Crystal & Symmetry & Case & Functional & Remark & Result \\
\hline
polar orthorhombic HfO2 & Pca21, #29 & complex of a H interstitial defect and Ta substituting for Hf (H_{i}–Ta_{Hf}) & r2SCAN meta-GGA & - & metastable (2+/+) charge transition level above the VBM 3.72 eV; metastable (+/0) charge transition level above the VBM 2.18 eV; metastable (3−/4−) charge transition level above the VBM 4.82 eV \\
HfSiO4 & I41/amd, #141 & complex of a Si-on-Hf antisite and N substituting for O (SiHf–NO) & r2SCAN meta-GGA & - & metastable (3+/2+) charge transition level above the VBM 1.05 eV; metastable (2+/+) charge transition level above the VBM 1.07 eV \\
wurtzite GaN & P63mc & In on Ga's site next to interstitial F & r2SCAN meta-GGA & In_Ga–F_i(+1) is lower with its parts further apart; In_Ga–F_i can rearrange into a lower defect; the host may rearrange around In_Ga–F_i(+1) & metastable (+/0) charge transition level above the VBM -0.20 eV \\
bixbyite In2O3 & - & complex of interstitial O and Si substituting for In (O_{i}–Si_{In}) & HSE06 hybrid DFT & - & metastable (0/−) charge transition level above the VBM 1.84 eV; metastable (0/−) charge transition level below the CBM 0.76 eV \\
α-SnO & P4/nmm & Y on Sn's site next to Y on Sn's site & r2SCAN meta-GGA & - & metastable (2+/+) charge transition level above the VBM 0.20 eV; metastable (+/0) charge transition level above the VBM 0.12 eV \\
ZnTe & F-43m & Cl on Te's site next to a vacancy of Te & HSE06 hybrid DFT & - & metastable (3+/2+) charge transition level above the VBM 1.06 eV; metastable (3+/2+) charge transition level below the CBM 1.18 eV \\
zincblende CdTe & - & complex of a H interstitial defect and the Cd vacancy (H_{i}–V_{Cd}) & HSE06 hybrid DFT & - & metastable (+/0) charge transition level above the VBM 0.43 eV; metastable (+/0) charge transition level below the CBM 1.09 eV; metastable (0/−) charge transition level above the VBM 0.15 eV; metastable (0/−) charge transition level below the CBM 1.36 eV \\
rutile GeO2 & P42/mnm, #136 & complex of N substituting for O and F substituting for O (NO–FO) & HSE06 hybrid DFT & F_O–N_O(+4) may not be converged & metastable (5+/4+) charge transition level above the VBM 0.02 eV; metastable (5+/4+) charge transition level below the CBM 3.72 eV; metastable (4+/3+) charge transition level above the VBM 0.52 eV; metastable (4+/3+) charge transition level below the CBM 3.22 eV \\
HfZrO4 & Pc & Ga on Hf's site next to La on Hf's site, an ordered alloy & HSE06 hybrid DFT & the host may rearrange around Ga_Hf–La_Hf(0) & metastable (0/−) charge transition level above the VBM 1.89 eV; metastable (0/−) charge transition level below the CBM 3.69 eV \\
theta-Al2O3 & - & complex of Ga substituting for Al and F substituting for O (GaAl–FO) & HSE06 hybrid DFT & - & metastable (+/0) charge transition level above the VBM 5.42 eV; metastable (+/0) charge transition level below the CBM 1.15 eV; metastable (0/−) charge transition level above the VBM 4.96 eV; metastable (0/−) charge transition level below the CBM 1.61 eV \\
zincblende GaP & F-43m, #216 & complex of Te substituting for P and N substituting for P (TeP–NP) & HSE06 hybrid DFT & the host may rearrange around N_P–Te_P(-1) & metastable (0/−) charge transition level above the VBM 1.83 eV; metastable (0/−) charge transition level below the CBM 0.41 eV \\
α-quartz SiO2 & P3221, #154 & complex of a Cu interstitial defect and Al substituting for Si (Cu_{i}–Al_{Si}) & HSE06 hybrid DFT & the host may rearrange around Al_Si–Cu_i(-2) & metastable (−/2−) charge transition level above the VBM 6.27 eV; metastable (−/2−) charge transition level below the CBM 1.51 eV \\
2H-WSe2 & P63/mmc, #194 & complex of a H interstitial defect and a H interstitial defect (H_{i}–H_{i}) & r2SCAN meta-GGA & - & metastable (2+/+) charge transition level above the VBM 0.60 eV \\
bixbyite Y2O3 & - & complex of N substituting for O and Ca substituting for Y (NO–CaY) & r2SCAN meta-GGA & the host may rearrange around Ca_Y–N_O(+5); Ca_Y–N_O(+5) may not be converged & metastable (5+/4+) charge transition level above the VBM -0.60 eV \\
anatase TiO2 & I41/amd, #141 & complex of the O vacancy and N substituting for O (VO–NO) & HSE06 hybrid DFT & a level of N_O–v_O may be missing & metastable (3+/2+) charge transition level above the VBM 1.83 eV; metastable (3+/2+) charge transition level below the CBM 1.82 eV \\
zincblende AlAs & F-43m, #216 & complex of the Al vacancy and Be substituting for Al (VAl–BeAl) & r2SCAN meta-GGA & the host may rearrange around Be_Al–v_Al(0); Be_Al–v_Al can rearrange into a lower defect & metastable (0/−) charge transition level above the VBM 0.64 eV \\
wurtzite AlN & P63mc & Si on Al's site & r2SCAN meta-GGA & - & metastable (0/−) charge transition level above the VBM 4.88 eV \\
ZrSiO4 & I41/amd, #141 & Si vacancy (VSi) & r2SCAN meta-GGA & v_Si can rearrange into a lower defect & metastable (2−/3−) charge transition level above the VBM 1.81 eV; metastable (3−/4−) charge transition level above the VBM 1.98 eV \\
β-Ga2O3 & C2/m & Al on Ga's site next to N on O's site & HSE06 hybrid DFT & - & metastable (2+/+) charge transition level above the VBM 0.33 eV; metastable (2+/+) charge transition level below the CBM 3.85 eV \\
monoclinic ZrO2 & P21/c & Ca on Zr's site next to interstitial H & r2SCAN meta-GGA & - & metastable (2−/3−) charge transition level above the VBM 2.17 eV \\